Computed values

At the DFT-HSE06 level, La2AgAuIn2Ga4 [C2] (-1.6% biaxial strain in the (001) plane) shows a density of states within about 0.2 eV of the Fermi level of 0.234 states/eV per atom, an energy relative to the unstrained cell of 5.667 meV/atom and a mean in-plane stress, positive in tension of -2.674 GPa.
At the PBEsol+DMFT level, Ti3CrN4 [R-3m] shows a computed band gap of 0.0 eV.
According to PET-MAD-S 1.6 (machine-learned potential), As2 In6 P3 Sb1 [Pmm2] has a lowest optical phonon at the zone centre (negative if imaginary) of 36.81 cm⁻¹, a mean lattice thermal conductivity at 300 K of 14.85 W/(m K) and a mean lattice thermal conductivity at 300 K with a single isotope of each element of 14.90 W/(m K).
According to MACE-MPA-0 (machine-learned potential), NbMoCo6 [P-6m2] has a bulk modulus of 233 GPa.
At the DFT-HSE06 level, the (010) surface of Y2ScCrS6 [P21/c] (ending in S over S and Y, from the bulk band edges) shows a surface electron affinity of 4.3 eV.
At the DFT-PBEsol level, BiO2 [C2/c] (-2.4% uniaxial strain along [100], other dimensions held) (remark: without LO-TO splitting) shows a top optical phonon of 658 cm⁻¹.
According to DFT-r2SCAN, B2 Li2 Rh3 [Pbam] has a bulk modulus of 172 GPa.
According to MS2, copper monoxide [F-43m] (-2.4% uniaxial strain along [110]) has a density of states within about 0.2 eV of the Fermi level of 1.139 states/eV per atom and a mean Fermi velocity of 2.855 10⁵ m/s.